Computed values

Hf4Pt4AlInSb2 in I-4 / r2SCAN / median ħω of optical transitions 3.518 eV
SrZnCr₂O₈ in R3̄, rhombohedral / r2SCAN / average on-site IFC (Sr) 46 N/m / average on-site IFC (Zn) 122 N/m / average on-site IFC (Cr) 1004 N/m / average on-site IFC (O) 269 N/m